Computed values

scheelite-type YVO4, (112) surface, top layer O, then O, from the bulk band edges | DFT-HSE06 | surface ionization energy 8.35 eV
USi3 (space group Pm-3m) | DFT-r2SCAN | largest atomic moment 1.07 μB | magnetisation 0.00 T | size of the spin polarisation at Fermi level 0.00 % | lead of parallel spins over the best other order -34 meV per magnetic atom